Simulation summary

- Ni2Cu2InBi [P-6m2]: GGA-PBEsol E_form 0.10 eV/atom
- Ca4Zn3Sn [R-3m]: r²SCAN E_form -0.37 eV/atom
- Ni2TiGe [P63/mmc]: r²SCAN E_form -0.55 eV/atom
- Be2(BO3)(OH)·H2O [Cc]: r²SCAN+rVV10 E_form -2.16 eV/atom
- KAlSe2 [I-42d]: LDA E_form -1.11 eV/atom
- TiCoSi [P-62m]: r²SCAN E_form -0.74 eV/atom
- Zr6Ti12O [R-3m]: r²SCAN E_form -0.26 eV/atom
- La5AlGe2 [I4/mcm]: r²SCAN E_form -0.65 eV/atom
- C10H8CoN2S2 [C2/c]: r²SCAN+rVV10 E_form 0.00 eV/atom
- BaCuZnAl [R3m]: r²SCAN E_form -0.25 eV/atom
- CoIn8 [P-62m]: r²SCAN E_form 0.04 eV/atom
- BaPt2Ga5 [Immm]: r²SCAN E_form -0.70 eV/atom